{"formula": "YAg2SbS4", "sg": "P2/m, no. 10", "xc": "HSE06 + SOC", "S (undoped, τ ∝ 1/DOS, 600 K) [uV/K]": 64, "S (undoped, τ ∝ 1/DOS, 900 K) [uV/K]": -22}
{"formula": "CaPdF4", "sg": "I4/mcm", "xc": "r2SCAN", "dimensionless Fröhlich coupling strength for electrons": 4.92, "electron polaron binding energy [meV]": 267, "average energy of the polar longitudinal-optic modes [meV]": 51}
{"formula": "SrPtP2", "sg": "Cmcm", "xc": "r2SCAN", "absorptive part of the interband relative permittivity at 0.5 eV": 9.6, "absorptive part of the interband relative permittivity at 0.75 eV": 4.7, "absorptive part of the interband relative permittivity at 1 eV": 4.6, "absorptive part of the interband relative permittivity at 1.25 eV": 4.7, "absorptive part of the interband relative permittivity at 1.5 eV": 8.2, "absorptive part of the interband relative permittivity at 2 eV": 11}
{"formula": "C12H9GdN2O8", "sg": "Cc, no. 9", "xc": "r2SCAN+rVV10", "NN H–O separation [Å]": 0.98, "NN H–C separation [Å]": 1.08, "NN C–O separation [Å]": 1.25, "NN N–C separation [Å]": 1.33, "NN Gd–O separation [Å]": 2.32}
{"formula": "W0.71Al0.29 amorphous alloy", "xc": "r2SCAN", "remark": "a learned potential made the glass; some cells are partly ordered", "harmonic vibrational heat capacity per unit mass at 500 K [kJ/(kg K)]": 0.175, "harmonic vibrational heat capacity per unit mass at 600 K [kJ/(kg K)]": 0.177}
{"formula": "magnesium zinc oxide Mg6ZnO7", "sg": "I4/mmm, no. 139", "case": "(110) biaxial strain, ε = +2.4%", "xc": "HSE06", "calculated VBM–CBM gap [eV]": 4.45}
{"formula": "K2UGeO6", "sg": "P42/m", "xc": "r2SCAN", "enthalpy of formation [eV per atom]": -2.58}
{"formula": "Hf2NiPdCu2In2", "sg": "P-4m2, no. 115", "xc": "r2SCAN", "ε_1 at 633 nm": -1.6, "ε″(633 nm)": 14}
{"formula": "SiN2", "sg": "Pa-3", "case": "Cd substituting for Si, 1 in 16", "xc": "HSE06", "remark": "doubtful", "energy of substitution [eV]": 9.23}
{"formula": "C20H10N4O2", "sg": "P-1", "xc": "r2SCAN+rVV10", "elastic constant C11 [GPa]": 22.2, "elastic constant C12 [GPa]": 13.5, "elastic constant C13 [GPa]": 11.5, "elastic constant C22 [GPa]": 51.2, "elastic constant C23 [GPa]": 6.2, "elastic constant C33 [GPa]": 47.7}
{"formula": "In5AlAs3P3", "sg": "P3m1, no. 156", "xc": "PET-MAD-S 1.6 (machine-learned potential)", "enthalpy of formation [eV per atom]": -0.40}
{"formula": "yttrium niobium silicide YNbSi", "sg": "I4/mmm, no. 139", "xc": "r2SCAN", "mean Bader effective charge Q_B of Y [e]": 1.51, "mean Bader effective charge Q_B of Nb [e]": 0.40, "mean Bader effective charge Q_B of Si [e]": -1.91}
{"formula": "potassium sodium fluoride K4NaF6", "sg": "R-3c, no. 167", "xc": "r2SCAN", "NN Na–F separation [Å]": 2.26, "NN K–F separation [Å]": 2.61}
{"formula": "Ni2B (dinickel boride)", "sg": "C2/m, no. 12", "xc": "r2SCAN", "EFG tensor eigenvalue V_zz for B [×10²¹ V/m²]": 0.19, "electric field gradient asymmetry η at the boron nucleus": 0.90, "size of the B NMR quadrupolar coupling C_Q [MHz]": 0.185, "maximum boron nuclear quadrupole resonance (NQR) frequency [MHz]": 0.104}
{"formula": "Ag2B2Se3S", "sg": "C2, no. 5", "xc": "r2SCAN", "powder SHG coefficient [pm/V]": 21.4, "max. d_SHG (all polarizations parallel) [pm/V]": 36.3, "Miller's ratio [pm/V]": 0.065}
{"formula": "calcium palladium arsenide CaPd4As2", "sg": "Cmmm, no. 65", "xc": "r2SCAN", "NN Pd–As separation [Å]": 2.44, "NN Ca–Pd separation [Å]": 3.20}
{"formula": "silver magnesium indium selenide AgMgInSe3", "sg": "Cm, no. 8", "xc": "r2SCAN+rVV10", "phonon free energy at 50 K [meV per atom]": 25, "phonon free energy at 100 K [meV per atom]": 19, "phonon free energy at 200 K [meV per atom]": -7, "phonon free energy at 298 K [meV per atom]": -44, "phonon free energy at 600 K [meV per atom]": -200, "phonon free energy at 1000 K [meV per atom]": -466}
{"formula": "vanadium oxide V7O13", "sg": "P1, no. 1", "xc": "HSE06", "calculated VBM–CBM gap [eV]": 1.18}
{"formula": "CaYbCo4Ge4", "sg": "Cmmm", "xc": "r2SCAN", "calculated density [g/cm3]": 7.824, "⟨d_NN⟩ [Å]": 2.462, "cell parameter a [Å]": 5.551, "b lattice parameter [Å]": 10.19, "cell parameter along the c axis [Å]": 5.550, "average distance from Yb to its 16 nearest neighbors [Å]": 3.146}
{"formula": "potassium zinc oxide K2ZnO2", "sg": "Ibam, no. 72", "xc": "r2SCAN shifted to the HSE06 gap", "index of refraction along a at a wavelength of 589 nm": 1.76, "index of refraction along b at a wavelength of 589 nm": 1.73, "refractive index n_c at 589 nm": 1.80}
{"formula": "a-Si3N4-AlN (molar ratio 62.5:37.5)", "xc": "r2SCAN+rVV10", "remark": "a learned potential made the glass", "minimum thermal conductivity κ_min at 300 K from the Cahill model [W/mK]": 1.6, "glass-limit thermal conductivity from Cahill's formula for T ≫ Θ_D [W/mK]": 2.5, "longitudinal sound velocity [km/s]": 10.0, "v_T [km/s]": 5.88}
{"formula": "cobalt manganese oxide CoMn2O6", "sg": "C2/m, no. 12", "xc": "HSE06", "calculated VBM–CBM gap [eV]": 2.55}
{"formula": "barium bismuth sulfide BaBi2S4", "sg": "P-6, no. 174", "xc": "HSE06", "calculated VBM–CBM gap [eV]": 1.84}
{"formula": "francium lithium cadmium oxide FrLiCdO2", "sg": "C2/m, no. 12", "xc": "r2SCAN", "calculated VBM–CBM gap [eV]": 1.69}